Simulation summary

| Compound | Symmetry | Functional | Result |
|---|---|---|---|
| Ga₃Cu₄Y₂Ge | P4̄m2 | r2SCAN | resistivity–mean free path product along the worst axis 16.7 ×10⁻¹⁶ Ω m² |
| Ru₃YB₂ | P6/mmm | r2SCAN | resistivity–mean free path product along the worst axis 13.2 ×10⁻¹⁶ Ω m² |
| Ir₄Y₅Si₁₀ | P4/mbm | r2SCAN | resistivity–mean free path product along the worst axis 45.8 ×10⁻¹⁶ Ω m² |
| Am₂ThO₆ | P3̄m1 | r2SCAN | resistivity–mean free path product along the worst axis 245 ×10⁻¹⁶ Ω m²; current spin polarization 100 % |
| Zn₂Au₂Pt | Cmmm | r2SCAN | resistivity–mean free path product along the worst axis 15.3 ×10⁻¹⁶ Ω m² |
| Ca3Cu6As5 | Pmmn | r2SCAN | resistivity–mean free path product along the worst axis 56.8 ×10⁻¹⁶ Ω m² |
| Al₈Cu₆Mg | R3̄ | r2SCAN | resistivity–mean free path product along the worst axis 16.3 ×10⁻¹⁶ Ω m² |
| Ga₈AgPd₂ | C2/m | r2SCAN | resistivity–mean free path product along the worst axis 25.9 ×10⁻¹⁶ Ω m² |
| AlCrVC | P6₃mc | r2SCAN | resistivity–mean free path product along the worst axis 34.0 ×10⁻¹⁶ Ω m² |
| RhNiFe₂ | Cmmm | r2SCAN | resistivity–mean free path product along the worst axis 8.76 ×10⁻¹⁶ Ω m²; current spin polarization 42 % |
| RuCoSrSi₂ | I4̄m2 | r2SCAN | resistivity–mean free path product along the worst axis 22.4 ×10⁻¹⁶ Ω m² |
| Co₆CaP₄ | P6̄m2 | r2SCAN | resistivity–mean free path product along the worst axis 75.5 ×10⁻¹⁶ Ω m² |